crystal & space group & method & result \\
\hline
RbMn4O8 & C2/m & DFT (r2SCAN) & volume 15.1 Å³/atom \\
RbCu3Sc2S5 & Cmcm & hybrid DFT (HSE06) & calculated band gap 2.11 eV \\
GdSbO$_2$Br$_2$ & P4mm & r2SCAN+rVV10 & exfoliation energy 25.3 meV/Å²; exfoliation energy 62 meV/atom; exfoliation energy without relaxing the layer 32.4 meV/Å²; layer step in vacuum level 1.51 eV \\
NaBi(CO$_3$)$_2$ & Pmc2$_1$ & r2SCAN shifted to the HSE06 gap & onset of direct absorption at 1 per μm 5.75 eV; calculated onset above band gap 0.25 eV; onset of direct absorption at 10 per μm 6.19 eV; direct absorption at 589 nm 0.00 per μm; efficiency of an ideal solar cell 0.5 μm thick by direct absorption 0.0 % \\
Cs$_2$TeO$_2$F$_4$ & C2/m & DFT (r2SCAN) & distance to the next valence band 0.00 eV \\
Sc5NbC4 & C2/m & DFT (r2SCAN) & field gradient Vzz (Nb) -3.13 ×10²¹ V/m²; field gradient's asymmetry (Nb) 0.85; quadrupole coupling size (Nb) 24.2 MHz; highest NQR line (Nb) 3.78 MHz \\
Nb$_2$W$_3$Mo$_4$ & P-3m1 & HISS & lowest optical phonon at the zone centre (negative if imaginary) 126.0 cm⁻¹ \\
CuMgSbSe$_3$ & P2$_1$/m & DFT (r2SCAN) & reflectance (450 nm) 46 %; reflectance (550 nm) 43 %; reflectance (633 nm) 38 %; reflectance (650 nm) 37 % \\